Computed values

BiAlO4 (Cmmm)
functional: DFT-r2SCAN
net moment: 0.00 μB/formula unit

Rb2Pu2O7 (Imma)
functional: r2SCAN+U
magnetic moment: 4.00 μB/formula unit

SrBi2Te2S2 (R-3m)
functional: r2SCAN+rVV10
magnetic moment per formula unit: 0.00 μB

RbK2Ba3P3 (Amm2)
functional: r2SCAN+rVV10
net magnetic moment: 0.00 μB per formula unit